GeWTe₃ (P4/nmm, no. 129) was studied in r2SCAN+rVV10, where its ρ_calc equals 8.09 g cm⁻³, its formation energy ΔEcp relative to the most competing phases equals 349 meV atom⁻¹, its cohesive energy per atom equals 3.74 eV atom⁻¹ and its N(EF) equals 0.63 per eV per atom. CaZnHf₂N₄ (P3m1, no. 156) was studied in r2SCAN, where its ρ_calc equals 8.59 g cm⁻³, its formation energy ΔEcp relative to the most competing phases equals 11 meV atom⁻¹, its cohesive energy per atom equals 5.91 eV atom⁻¹ and its N(EF) equals 0.04 per eV per atom. Hf₃Rh₄Zn (P4/mmm, no. 123) was studied in r2SCAN, where its calculated Eg^SOC equals 0.00 eV. RuBi₄Br₂ (C2/m, no. 12) was studied in r2SCAN+rVV10 and r2SCAN, where its electron polaron coupling constant α equals 0.989, its electron polaron binding energy equals 16 meV and its mean polar LO phonon energy equals 16 meV.